First-principles data

When AlIn2B3P3Sb3 (space group P31m) is calculated with PBEsol, the Vickers hardness (empirical estimate) is 7.704 GPa, the longitudinal speed of sound in a polycrystal is 5.476 km/s, the transverse speed of sound in a polycrystal is 3.196 km/s and the elastic Debye temperature is 384.3 K.